First-principles data

Compound  Functional  Ionisation potential I$_p$ [eV]  E$_{ea}$ [eV]
CN-terminated Ge(111) at a strain of +1.2%  HSE06  8.98  8.58